First-principles data

formula & space group & system & functional & magnetic moment [Bohr magnetons per atom] \\
\hline
double perovskite RuLuSr$_2$O$_6$ & - & - & DFT-r2SCAN & 0.0 \\
CoRhIr6 & P4/mmm & - & DFT-r2SCAN & 0.0 \\
AlB2-type CrB$_2$ & P6/mmm & +0.75% shear strain between [1-100] and [11-20] & LAK & 0.7 \\
NbMo2Se4Te2 & P-6m2 & - & SCAN+rVV10 & 0.1 \\
Tl3Np2PuSe6 & C2/m & - & r2SCAN+rVV10 & 0.0 \\
monoclinic FeNiBaF$_7$ & Cc & - & r2SCAN+U & 0.0 \\
monoclinic BaGe$_7$N$_{10}$ & Pc & - & DFT-HSE06 & 0.0 \\
tetragonal HgMn$_3$ & P$\bar{4}$m2 & - & DFT-r2SCAN & 0.0 \\
MnNi2As & P4/mmm & - & DFT-r2SCAN & 0.1 \\
tetragonal PdMnP & P4/nmm & (100) surface plane, 9.1 Å film & DFT-r2SCAN & 1.0 \\
monoclinic VO$_2$ & P2$_1$/c & - & r2SCAN+rVV10 & 0.3 \\